Calculated properties

Crystal	Symmetry	Theory	Remark	Magnetic moment [μB/formula unit]
HoAu3 intermetallic	Pmmn	r²SCAN	4f moments left out	0.00
K2MnPdI6	P21/c	r²SCAN+rVV10	-	0.00
ferric vanadate (FeVO4)	I-4	r²SCAN+U	-	0.00
barium copper hydride (BaCuH3)	I4/mcm	r²SCAN	-	0.00
Fe4N	Pm-3m	GGA-PBE	-	9.68
rubidium cadmium iron chloride (RbCdFe2Cl8)	C2/m	r²SCAN+U+rVV10	-	9.0
titanium aluminum gallium oxide (TiAlGa2O6)	R3	optB88-vdW	another spin order may be lower	0.99
Ca3ScAlSb4	P-43n	r²SCAN	-	0.00